formula & symmetry & theory & volume of the conventional unit cell (10 atoms) [Å³] & volume per atom [Å³] \\
\hline
Au$_{4}$RuSc$_{5}$ & P4/mmm, no. 123 & r²SCAN & 187.6 & 18.76 \\